## AgCu₂PS₄ (space group Pmn2₁), electron transport
HSE06+SOC results
maximum PF/τ at 300 K: 13 ×10¹⁰ W/(m K² s)
maximum PF/τ at 600 K: 28 ×10¹⁰ W/(m K² s)
maximum PF/τ at 900 K: 38 ×10¹⁰ W/(m K² s)

## La₂MgO₄ (space group I4/mmm), electron transport
r2SCAN+SOC results
maximum PF/τ at 300 K: 3.2 ×10¹⁰ W/(m K² s)
maximum PF/τ at 600 K: 8.8 ×10¹⁰ W/(m K² s)
maximum PF/τ at 900 K: 16 ×10¹⁰ W/(m K² s)

## AgAlP₂S₆ (space group C2), electron transport
r2SCAN+SOC results
maximum PF/τ at 300 K: 11 ×10¹⁰ W/(m K² s)
maximum PF/τ at 600 K: 22 ×10¹⁰ W/(m K² s)
maximum PF/τ at 900 K: 33 ×10¹⁰ W/(m K² s)

## tarbuttite (Zn₂(PO₄)(OH)), hole-type charge carriers
r2SCAN+SOC results
maximum PF/τ at 300 K: 15 ×10¹⁰ W/(m K² s)
maximum PF/τ at 600 K: 21 ×10¹⁰ W/(m K² s)
maximum PF/τ at 900 K: 23 ×10¹⁰ W/(m K² s)

## CdZnTe₂ (space group P-4m2), hole-type charge carriers
HSE06+SOC results
maximum PF/τ at 300 K: 5.5 ×10¹⁰ W/(m K² s)
maximum PF/τ at 600 K: 16 ×10¹⁰ W/(m K² s)
maximum PF/τ at 900 K: 30 ×10¹⁰ W/(m K² s)

## TlAgI₂ (space group I4/mcm), hole-type charge carriers
r2SCAN+SOC results
maximum PF/τ at 300 K: 14 ×10¹⁰ W/(m K² s)
maximum PF/τ at 600 K: 24 ×10¹⁰ W/(m K² s)
maximum PF/τ at 900 K: 29 ×10¹⁰ W/(m K² s)

## Sr₄SbPO (space group I4mm), electron transport
HSE06+SOC results
maximum PF/τ at 300 K: 2.6 ×10¹⁰ W/(m K² s)
maximum PF/τ at 600 K: 7.1 ×10¹⁰ W/(m K² s)
maximum PF/τ at 900 K: 13 ×10¹⁰ W/(m K² s)

## BiSe₂ (space group C2/m), electron transport
r2SCAN+SOC results
remark: The undoped crystal's own electrons and holes change the coefficient by 10 μV/K or more up to 10¹⁹ per cm³ at 900 K, and the second set's often at heavier doping and lower temperature too. Those values hang on the gap, and on giving electrons and holes the same relaxation time. r2SCAN usually makes a gap too narrow. HSE06 gives these bands a gap of 0.99 eV
maximum PF/τ at 300 K: 7.7 ×10¹⁰ W/(m K² s)
maximum PF/τ at 600 K: 19 ×10¹⁰ W/(m K² s)
maximum PF/τ at 900 K: 28 ×10¹⁰ W/(m K² s)